formula, symmetry, case, theory, remark, result
Ba1 Lu2 O4, Pnma, "chlorine-for-oxygen substitution, Wyckoff position 4c at (0.29, 0.25, 0.85), growth conditions giving the defect its lowest formation energy", r2SCAN with HSE06 band edges, further charges may be stable, charge-state 0 formation energy (EF at the VB maximum) 3.42 eV
TiPdTe4, P-3m1, on the lattice of PtPdTe4, WC, -, spin polarization near the Fermi level 48.32 %; highest spin moment of any atom 0.311 μ_B
Pt3PdS8, R-3m, "sheet, 1 layer", HLE17, -, surface EA 6.49 eV
Fr2 H4 Pt1, I4/mmm, -, DFT-HSE06, -, θD from elastic constants 101.3 K
Co1 Ir1 Rh2, Pmmm, -, DFT-r2SCAN, -, "intraband plasma frequency 4.95 eV; vF,rms 3.29 ×10⁵ m/s; ρ·λ 7.47 ×10⁻¹⁶ Ω m²; minimum plasma energy ħω_p 4.03 eV; Drude plasma energy (maximum over directions) 6.34 eV; product of bulk resistivity and mean free path (ρ0λ) along the optimal axis 5.06 ×10⁻¹⁶ Ω m²"
Ni1 Pb1 Ti1, Cmcm, -, DFT-r2SCAN, doubtful: it includes the strain energy of another functional's geometry, enthalpy of formation -0.10 eV per atom
amorphous Ge29As14Sb6Te51, -, -, r2SCAN with HSE06's shift, "a learned potential made the glass; this method failed a lab check: Tauc gap, between like materials", calculated Tauc band gap 0.559 eV
Na2RuO3, C2/m, -, DFT-r2SCAN, -, ΔE to next VB (same spin) 0.12 eV
Sr2CaMgSe4, P2/m, -, r2SCAN+rVV10, -, pressure coefficient of the band gap dE_g/dP -48.2 meV/GPa; calculated bandgap volume deformation potential αV 2.53 eV; calculated change in the smallest direct energy gap per unit volumetric strain 2.47 eV; bulk modulus under hydrostatic loading 52.5 GPa
Ge1 Ni2 Zn1, P4/mmm, -, DFT-r2SCAN, -, 11 component of the elastic stiffness tensor in Voigt notation 273 GPa; 12 component of the elastic stiffness tensor in Voigt notation 86.1 GPa; 13 component of the elastic stiffness tensor in Voigt notation 167 GPa; 33 component of the elastic stiffness tensor in Voigt notation 182 GPa; 44 component of the elastic stiffness tensor in Voigt notation 87.8 GPa; 66 component of the elastic stiffness tensor in Voigt notation 21.7 GPa
Cr1 Lu1 O1 S2, C2/m, -, DFT-r2SCAN, -, magnon bandwidth 37 meV
IrSeSO8, Cm, -, rev-vdW-DF2, -, highest spin moment of any atom 0.572 μ_B
Sc2FeAl, P4/mmm, -, DFT-r2SCAN, -, average QTAIM atomic volume of Sc 11.9 Å³; average QTAIM atomic volume of Fe 22.6 Å³; average QTAIM atomic volume of Al 26.0 Å³
Ca1 Cr2 O8 Sc1, I-4m2, -, r2SCAN+U, -, imaginary dielectric function ε2 (interband only) at 0.5 eV 0.77; imaginary dielectric function ε2 (interband only) at 0.75 eV 2.6; imaginary dielectric function ε2 (interband only) at 1 eV 0.09; imaginary dielectric function ε2 (interband only) at 1.25 eV 0.00; imaginary dielectric function ε2 (interband only) at 1.5 eV 0.06; imaginary dielectric function ε2 (interband only) at 2 eV 0.34
Ir2 Pd1 Sn4, R-3m, -, DFT-r2SCAN, -, mean Bader charge on iridium atoms -1.21 e; mean Bader charge on palladium atoms -0.53 e; mean Bader charge on tin atoms 0.74 e
Pt1 Rh4 Sc5, P4/mmm, -, DFT-r2SCAN, -, optical absorption per unit volume of a small spherical particle in water between 400 and 700 nm 24 μm²/μm³; optical absorption per unit volume of a small spherical particle in water between 700 and 1350 nm 5.7 μm²/μm³
K2 O6 Se2 Zn1, R-3m, -, r2SCAN shifted to the HSE06 gap, -, refractive index in the long-wavelength limit 1.79; high-frequency dielectric constant 3.20; refractive index n (λ = 589 nm) 1.82; long-wavelength refractive-index anisotropy 0.160; Δn(589 nm) 0.174; Abbe number (νd) 42
BaSrLa4O8, Pmc21, -, DFT-r2SCAN, -, B0 78 GPa
TaSeS, R3m, R3m order with 15% unlike pairs, r2SCAN+D3(BJ), -, mean atomic volume 20.7 Å^3/atom
Zr3Al4C6, R-3m, -, DFT-r2SCAN, -, lightness in the CIE L*a*b* color space 59; color coordinate a* 4; colour coordinate b* -5; C* value in CIELAB color space 6
Cr1 Nb1 S5, P21/m, for T = 600 K, r2SCAN+rVV10, -, percentage ratio of third-order to harmonic forces under classical thermal sampling 24; percent 4-phonon contribution to τ⁻¹ of heat-carrying phonons 8; Wigner coherence term as a percentage of total κL 6
Y3Au2Zn4, C2/m, -, DFT-r2SCAN, -, B0 84 GPa
Ge4 La3 Pd2 Pt2, Immm, -, DFT-r2SCAN, -, mean Bader charge on lanthanum atoms 1.61 e; mean Bader charge on palladium atoms -0.93 e; mean Bader charge on platinum atoms -0.92 e; mean Bader charge on germanium atoms -0.28 e
Ca2Cu, Pnma, -, DFT-r2SCAN, -, calcium 3d density of states at the Fermi energy per eV per calcium atom 0.61; copper 3d density of states at the Fermi energy per eV per copper atom 0.048